DFT results

Formula	Symmetry	Method	DOS at the Fermi level [per eV per atom]
CaMg7	No. 187	DFT-r2SCAN	0.45
Ti2Nb4Ge5	No. 72	DFT-r2SCAN	0.45
hafnium triiodide	No. 193	r2SCAN+rVV10	0.33
Hf8C4N3	C2/m	DFT-r2SCAN	0.21
Ti3IrSe6	R-3	DFT-r2SCAN	0.56
SrMgPd2Ga4	No. 166	DFT-r2SCAN	0.36
Cu5AlGe	P4/mmm	DFT-r2SCAN	0.30
CaMg7Al5	No. 44	DFT-r2SCAN	0.37